Calculated properties

ordered MnGa0.5Al0.5 (Pmmm); PBEsol; current weighted mean free path at 300 K 10 nm; size of the currents spin polarisation 0.0 %
Sr2FeO4 (I4/mmm); PBEsol; current weighted mean free path at 300 K 5.4 nm; currents spin polarisation towards the majority 34 %
Fe11Si5 (Pm-3m); PBEsol; current weighted mean free path at 300 K 5.9 nm; currents spin polarisation towards the majority -22 %